Simulation summary

## Pd2Sn (space group Pnma), neutral Pd vacancy, site 4c at 0.17 0.25 0.56, Pd-rich
r2SCAN results
formation energy of the unrelaxed defect: 1.10 eV
total magnetic moment change ΔM: 0.0 μ_B

## amorphous Hf₂Si₂N₂O₅, interstitial silver, mean over sites
HSE06 results
remark: this method missed its lab check in oxides; a learned potential made the glass; only 1 of 6 sites gave a value
E_vert(+3→+2) referenced to the valence band maximum: 1.12 eV
E_C − E_t, vertical transition +3 → +2: 3.05 eV
E_vert(+1→+2) referenced to the valence band maximum: -0.46 eV
E_C − E_t, vertical transition +1 → +2: 4.73 eV
E_vert(+1→0) referenced to the valence band maximum: 3.95 eV
E_C − E_t, vertical transition +1 → 0: 0.68 eV

## MgSi (space group Cmcm)
r2SCAN results
Im ε_inter at ħω = 0.5 eV: 16
Im ε_inter at ħω = 0.75 eV: 8.8
Im ε_inter at ħω = 1 eV: 6.2
Im ε_inter at ħω = 1.25 eV: 6.0
Im ε_inter at ħω = 1.5 eV: 7.3
Im ε_inter at ħω = 2 eV: 14

## Gd6C3Cl5 (space group C2/m)
r2SCAN results
minimum Gd–C interatomic distance: 2.45 Å
minimum Gd–Cl interatomic distance: 2.70 Å